Calculated properties

PET-OMat-S (machine-learned potential) gives CSi2 (I4/mmm) a unit cell volume of 99.91 Å³, a number of atoms in the cell of 6 and a volume per atom of 16.65 Å³.

DFT (PBEsol) predicts that ScPd2AgGa2 (P-3m1) has a conventional cell volume of 95.82 Å³ and a number of formula units Z of 1.

DFT (PBEsol) gives BeCd2O3 (Cmc21) a unit cell volume of 287.6 Å³ and a number of formula units Z of 4.

GFN1-xTB (tight binding) predicts that Ga3PAs2 (Imm2) has a unit-cell volume (Z = 2) of 281.5 Å³.

DFT (r2SCAN) predicts that Th5O6Se4 (I4/mmm) has a unit cell volume of 549.0 Å³ and a number of atoms in the cell of 30.

hybrid DFT (HSE06) predicts that Zr3Cd (Pm-3m) has a cell volume (4 atoms) of 88.35 Å³ and a volume per atom of 22.09 Å³.

rSCAN gives AgNiSn (F-43m) a cell volume V of 217.9 Å³ and a number of formula units Z of 4.

r2SCAN+rVV10 gives KInTe2 (I4/mcm) a unit cell volume of 542.4 Å³ and a number of formula units Z of 4.